First-principles data

1. Co₂Ni₃Al₃ in Amm2, orthorhombic, at a pressure of 2.5 GPa: PBEsol longest Ni–neighbour distance in the first coordination sphere 2.933 Å, ΔV/V -1.270 %